CdHg3S2Se2 [Cmm2]; B1WC; unit cell volume 427.8 Å³; number of formula units Z 2
Ni3Pt5GeSi7 [Pm]; r²SCAN; cell volume V (16 atoms) 225.9 Å³; volume per atom 14.12 Å³
BaAuAlGe2 [I4mm]; r²SCAN; cell volume 227.1 Å³; number of formula units Z 2
CsUF6 [R-3]; revM06; conventional cell volume (hexagonal axes, 24 atoms) 434.6 Å³
ScRbTe2 [R-3m]; PET-MAD-S 1.6 (machine-learned potential); cell volume V (hexagonal axes) 410.2 Å³; number of atoms in the cell 12; volume per atom 34.18 Å³
FeMnBa2O6 [P4/mmm]; PET-OMat-S (machine-learned potential); cell volume 130.3 Å³; number of formula units Z 1; volume per atom 13.03 Å³
sodium tetrathiotantalate [P-43m]; HSE; volume of the conventional unit cell 331.0 Å³; number of atoms in the cell 8
CrB [Cmcm]; vdW-DF3-opt2; cell volume V 66.00 Å³; number of atoms in the cell 8; volume per atom 8.250 Å³
CuLi3Se2 [Ibam]; r²SCAN; cell volume (Z = 4) 445.4 Å³; volume per atom 18.56 Å³
AlCo3 [P-6m2]; EAM (force field) (remark: doubtful: it relaxed to a cell whose proportions differ from the given one's by over 8%); volume of the conventional unit cell 49.08 Å³; number of atoms in the cell 4
TiTa3 [C2/m]; BEEF-vdW; unit-cell volume (Z = 2) 144.2 Å³
NbTa7 [Pmmm]; r²SCAN; cell volume V 144.7 Å³; number of formula units Z 1
Al4Ge [I4/m]; mBEEF; volume of the unit cell (10 atoms) 164.2 Å³
AgNa7Te4 [P-43m]; r²SCAN+rVV10; volume of the conventional unit cell 362.9 Å³; number of atoms in the cell 12
Ir2HfSc [I4/mmm]; r²SCAN; unit cell volume 135.8 Å³; number of atoms in the cell 8
AlGaO2 [R-3m]; r²SCAN; unit-cell volume (hexagonal axes) 123.6 Å³; number of atoms in the cell 12
CdSiPBi [I212121]; CAM-B3LYP; cell volume (Z = 4) 428.0 Å³
Mo5VGe2 [P-4m2]; MACE-MPA-0 (machine-learned potential); cell volume V 120.2 Å³; number of formula units Z 1
Ga4As3P [Cm]; r²SCAN; cell volume V 353.4 Å³; number of formula units Z 2; volume per atom 22.09 Å³
α′-V2NaO5; r²SCAN+U; unit-cell volume (16 atoms) 194.7 Å³
W5Sc2B7 [Cmcm]; r²SCAN; unit-cell volume 605.4 Å³; number of atoms in the cell 56
SiGe3C4 [Pm-3m]; MACE-MPA-0 (machine-learned potential); cell volume 83.38 Å³; number of formula units Z 1
SnNb5 [Cmmm]; GGA-PBEsol; conventional cell volume 216.3 Å³; number of formula units Z 2; volume per atom 18.02 Å³
Al2Co3Ru3 [P-6m2]; DFT-LDA (remark: doubtful); unit-cell volume (8 atoms) 96.28 Å³
Ba2H3NO6 [P-62m]; PBE+D4; unit cell volume 164.2 Å³; number of formula units Z 1; volume per atom 13.68 Å³
AgIr [P-6m2]; GGA-PBE; unit cell volume 31.84 Å³; number of atoms in the cell 2
TlKO2 [R-3m]; SevenNet-0 (machine-learned potential); cell volume (hexagonal axes, 12 atoms) 197.6 Å³
IrZrLiSi [F-43m]; TPSS; conventional cell volume 236.6 Å³; number of formula units Z 4
ZnHf5Sb3 [P6_3/mcm]; r²SCAN; cell volume 364.5 Å³; number of formula units Z 2
PtSi2 [Pnnm]; GAM; conventional cell volume 92.82 Å³; number of formula units Z 2
Pd4CeCa3 [P4/mmm]; r²SCAN; unit cell volume (8 atoms) 176.7 Å³
OsLu2Na [Fm-3m]; r²SCAN+rVV10; unit cell volume (Z = 4) 326.2 Å³; volume per atom 20.39 Å³